Simulation summary

With r2SCAN+rVV10, we obtain for the Ni3Ge(110)/YNbO4(010) interface (remark: this method failed a lab check: work of separation) a work of separation of 1.51 J m⁻².
With r2SCAN+rVV10, we obtain for the Ti8Se3(20-1)/NiAl(110) interface a work of separation of 3.33 J m⁻², a shortest distance across the interface of 2.30 Å and a work function difference (film minus the substrate) of -1.16 eV.
Calculations on the ScN(100)/GaSb(100) interface with r2SCAN+rVV10 yield a work of separation of 0.96 J m⁻², a shortest distance across the interface of 1.97 Å and an interfacial dipole energy of -1.32 eV.
With r2SCAN+rVV10, we obtain for the Ni2Si(001)/Na2Te(111) interface, fit 3 (remark: this method failed a lab check: work of separation) a work of separation of 0.645 J m⁻².
With r2SCAN+rVV10, we obtain for the Cu3Au(111)–BaWO4(101) interface (remark: this method failed a lab check: a work of adhesion's change between two substrates) a work of separation of 0.49 J m⁻², a work of adhesion (capped at twice the metal surface energy) of 0.49 J m⁻² and a Young contact angle θY of 134 degrees.
Calculations on the Th(100)/Ba2Bi2O5(011) interface with r2SCAN+rVV10 (remark: this method failed a lab check: work of separation) yield a work of separation of 2.44 J m⁻².
With r2SCAN+rVV10, we obtain for the Cu(111)–V2O5(001) interface (remark: this method failed a lab check: a work of adhesion's change between two substrates) a work of separation of 1.08 J m⁻², a work of adhesion (capped at twice the metal surface energy) of 1.08 J m⁻² and a Young contact angle θY of 115 degrees.
With r2SCAN+rVV10, we obtain for the Bi2Te3(0001)/Li2O(111) interface a work of separation of 0.293 J m⁻², a shortest distance across the interface of 2.88 Å and an interfacial dipole energy of 0.478 eV.
Calculations on the IrF3(10-14)/AlAs(110) interface with r2SCAN+rVV10 yield a work of separation of 2.61 J m⁻², a shortest distance across the interface of 1.77 Å and an interfacial dipole energy of 2.50 eV.
With r2SCAN+rVV10, we obtain for Ag(111) on V-ended V2AlC(0001) (211 MAX structure) a work of separation of 3.17 J m⁻², a work of adhesion (capped at twice the metal surface energy) of 2.48 J m⁻², a Young contact angle θY of 0 degrees and a separation between the metal and substrate slabs of 2.41 Å.
Calculations on the BaCu2O2(100)/InGaN2(010) [wurtzite (10-10)] interface with r2SCAN+rVV10 yield a work of separation of 1.58 J m⁻², a shortest distance across the interface of 1.88 Å and an interfacial dipole energy of -1.27 eV.
With r2SCAN+rVV10, we obtain for the HoMg(110)/CoSi(110) interface a work of separation of 3.09 J m⁻², a shortest distance across the interface of 2.61 Å and a work function difference (film minus the substrate) of -1.33 eV.